Computed values

| Formula | Symmetry | Functional | Remark | Result |
|---|---|---|---|---|
| LiCu3S2 | Ibam | DFT-r2SCAN | - | Cu–S nearest-neighbor distance 2.14 Å; Li–S nearest-neighbor distance 2.43 Å |
| Pr8CoGa3 | P63mc | DFT-r2SCAN | metallic, and in good metals electrons carry most of the heat | ratio of bulk to shear moduli (K/G) 3.03; longitudinal speed of sound 3.06 km s⁻¹; speed of sound (transverse waves) 1.46 km s⁻¹; average speed of sound 1.65 km s⁻¹; characteristic Debye temperature Θ 161 K; theoretical minimum κL 0.36 W/(m·K) |